Crystal	Symmetry	Theory	Unit cell volume [Å³]	Number of formula units Z
Zr3SSe5	P3m1	HSE06+D3(BJ)	210.1	1